Q: What does r²SCAN give for HgSnBiAs (I212121)?
A: The avg. distance from Bi to its 4 NNs is 2.911 Å.